formula; space group; method; magnetic moment per formula unit [μB]
Ni3Sn-type LaAl3; P63/mmc; PBE; 0.00